Computed values

r2SCAN+U gives K3CaCe2O6 in C2/m a Ca 3d contribution to N(E_F) in states per eV per Ca atom of 0.013, a Ce 5d contribution to N(E_F) in states per eV per Ce atom of 0.008, a Ce 4f contribution to N(E_F) in states per eV per Ce atom of 3.91 and an O 2p contribution to N(E_F) in states per eV per O atom of 0.006. DFT-r2SCAN gives Pt4NiV in C2/m a V 3d contribution to N(E_F) in states per eV per V atom of 1.35, a Ni 3d contribution to N(E_F) in states per eV per Ni atom of 1.30 and a Pt 5d contribution to N(E_F) in states per eV per Pt atom of 0.57. DFT-r2SCAN predicts that TiRh2Ge in I4/mmm has a Rh 4d contribution to N(E_F) in states per eV per Rh atom of 0.23, a Ti 3d contribution to N(E_F) in states per eV per Ti atom of 0.46, a Ge 4s contribution to N(E_F) in states per eV per Ge atom of 0.005 and a Ge 4p contribution to N(E_F) in states per eV per Ge atom of 0.16. DFT-r2SCAN gives Pd5SbTe in P4/mmm a Pd 4d contribution to N(E_F) in states per eV per Pd atom of 0.43, a Sb 5s contribution to N(E_F) in states per eV per Sb atom of 0.11, a Sb 5p contribution to N(E_F) in states per eV per Sb atom of 0.71, a Te 5s contribution to N(E_F) in states per eV per Te atom of 0.11 and a Te 5p contribution to N(E_F) in states per eV per Te atom of 0.47. DFT-r2SCAN gives MgIrGa in I212121 an Ir 5d contribution to N(E_F) in states per eV per Ir atom of 0.33, a Ga 4s contribution to N(E_F) in states per eV per Ga atom of 0.027 and a Ga 4p contribution to N(E_F) in states per eV per Ga atom of 0.24. r2SCAN+rVV10 predicts that FeGeAsO in P4/nmm has a Fe 3d contribution to N(E_F) in states per eV per Fe atom of 0.51, a Ge 4s contribution to N(E_F) in states per eV per Ge atom of 0.10, a Ge 4p contribution to N(E_F) in states per eV per Ge atom of 0.16, an As 4s contribution to N(E_F) in states per eV per As atom of 0.022, an As 4p contribution to N(E_F) in states per eV per As atom of 0.13 and an O 2p contribution to N(E_F) in states per eV per O atom of 0.036. DFT-r2SCAN gives PtNiP in P21/m a Ni 3d contribution to N(E_F) in states per eV per Ni atom of 0.45, a Pt 5d contribution to N(E_F) in states per eV per Pt atom of 0.31 and a P 3p contribution to N(E_F) in states per eV per P atom of 0.28. DFT-r2SCAN predicts that Sn4Co3 in C2/m has a Co 3d contribution to N(E_F) in states per eV per Co atom of 0.77, a Sn 5s contribution to N(E_F) in states per eV per Sn atom of 0.038 and a Sn 5p contribution to N(E_F) in states per eV per Sn atom of 0.21. DFT-r2SCAN predicts that GaPdIr2Sc4 in R-3m has a Sc 3d contribution to N(E_F) in states per eV per Sc atom of 0.42, an Ir 5d contribution to N(E_F) in states per eV per Ir atom of 0.43, a Pd 4d contribution to N(E_F) in states per eV per Pd atom of 0.39, a Ga 4s contribution to N(E_F) in states per eV per Ga atom of 0.086 and a Ga 4p contribution to N(E_F) in states per eV per Ga atom of 0.45. DFT-r2SCAN gives GaPtTi in P63/mmc a Ti 3d contribution to N(E_F) in states per eV per Ti atom of 0.82, a Pt 5d contribution to N(E_F) in states per eV per Pt atom of 0.19, a Ga 4s contribution to N(E_F) in states per eV per Ga atom of 0.017 and a Ga 4p contribution to N(E_F) in states per eV per Ga atom of 0.19. DFT-r2SCAN gives Ru3CeB2 in P6/mmm a Ce 5d contribution to N(E_F) in states per eV per Ce atom of 0.33, a Ce 4f contribution to N(E_F) in states per eV per Ce atom of 0.90, a Ru 4d contribution to N(E_F) in states per eV per Ru atom of 0.71 and a B 2p contribution to N(E_F) in states per eV per B atom of 0.17. DFT-r2SCAN predicts that In3IrCa2 in P63/mmc has a Ca 3d contribution to N(E_F) in states per eV per Ca atom of 0.30, an Ir 5d contribution to N(E_F) in states per eV per Ir atom of 0.58, an In 5s contribution to N(E_F) in states per eV per In atom of 0.034 and an In 5p contribution to N(E_F) in states per eV per In atom of 0.42. DFT-r2SCAN predicts that Ca3Al8 in Immm has a Ca 3d contribution to N(E_F) in states per eV per Ca atom of 0.40 and an Al 3p contribution to N(E_F) in states per eV per Al atom of 0.28. DFT-r2SCAN gives Ni7Rh2Pd in P-1 a Ni 3d contribution to N(E_F) in states per eV per Ni atom of 1.04, a Rh 4d contribution to N(E_F) in states per eV per Rh atom of 0.79 and a Pd 4d contribution to N(E_F) in states per eV per Pd atom of 0.44. DFT-r2SCAN predicts that NiScGe2 in R-3m has a Sc 3d contribution to N(E_F) in states per eV per Sc atom of 0.66, a Ni 3d contribution to N(E_F) in states per eV per Ni atom of 0.32, a Ge 4s contribution to N(E_F) in states per eV per Ge atom of 0.008 and a Ge 4p contribution to N(E_F) in states per eV per Ge atom of 0.19. DFT-r2SCAN predicts that NiYSiC in P4/nmm has an Y 4d contribution to N(E_F) in states per eV per Y atom of 0.27, a Ni 3d contribution to N(E_F) in states per eV per Ni atom of 0.52, a Si 3p contribution to N(E_F) in states per eV per Si atom of 0.28 and a C 2p contribution to N(E_F) in states per eV per C atom of 0.20. DFT-r2SCAN gives AlZnAuCu2 in P21/m a Cu 3d contribution to N(E_F) in states per eV per Cu atom of 0.10, an Au 5d contribution to N(E_F) in states per eV per Au atom of 0.074, a Zn 3d contribution to N(E_F) in states per eV per Zn atom of 0.008 and an Al 3p contribution to N(E_F) in states per eV per Al atom of 0.45. DFT-r2SCAN gives Au5Sr4Ge3 in Cm a Sr 4d contribution to N(E_F) in states per eV per Sr atom of 0.28, an Au 5d contribution to N(E_F) in states per eV per Au atom of 0.050, a Ge 4s contribution to N(E_F) in states per eV per Ge atom of 0.029 and a Ge 4p contribution to N(E_F) in states per eV per Ge atom of 0.32. DFT-r2SCAN gives GaNb3N in Cmcm a Nb 4d contribution to N(E_F) in states per eV per Nb atom of 0.65, a Ga 4s contribution to N(E_F) in states per eV per Ga atom of 0.013, a Ga 4p contribution to N(E_F) in states per eV per Ga atom of 0.12 and a N 2p contribution to N(E_F) in states per eV per N atom of 0.10. DFT-r2SCAN gives NiNb4As in P4/mcc a Nb 4d contribution to N(E_F) in states per eV per Nb atom of 0.85, a Ni 3d contribution to N(E_F) in states per eV per Ni atom of 0.64, an As 4s contribution to N(E_F) in states per eV per As atom of 0.017 and an As 4p contribution to N(E_F) in states per eV per As atom of 0.062. r2SCAN+rVV10 gives VAgRbTe3 in P21/m an Ag 4d contribution to N(E_F) in states per eV per Ag atom of 0.059, a V 3d contribution to N(E_F) in states per eV per V atom of 0.97, a Te 5s contribution to N(E_F) in states per eV per Te atom of 0.002 and a Te 5p contribution to N(E_F) in states per eV per Te atom of 0.23. DFT-r2SCAN predicts that HfZr6Zn2 in P-1 has a Hf 5d contribution to N(E_F) in states per eV per Hf atom of 1.06, a Zr 4d contribution to N(E_F) in states per eV per Zr atom of 1.10 and a Zn 3d contribution to N(E_F) in states per eV per Zn atom of 0.016. DFT-r2SCAN gives PdRu4Sc5 in P4/mmm a Sc 3d contribution to N(E_F) in states per eV per Sc atom of 0.41, a Ru 4d contribution to N(E_F) in states per eV per Ru atom of 0.40 and a Pd 4d contribution to N(E_F) in states per eV per Pd atom of 0.090. DFT-r2SCAN gives Cu5Au4 in P-1 a Cu 3d contribution to N(E_F) in states per eV per Cu atom of 0.10 and an Au 5d contribution to N(E_F) in states per eV per Au atom of 0.085.